Au3Y (Pmmn), (001)-oriented surface
functional: the study of adsorption in HSE06+D4 (starting from r2SCAN's structures)
energy change on oxygen adsorption using the HSE06 hybrid functional with Grimme's D4 dispersion: 0.76 eV

LiCo5 (P4/mmm)
functional: PET-OMat-S (machine-learned potential)
bulk modulus K: 106 GPa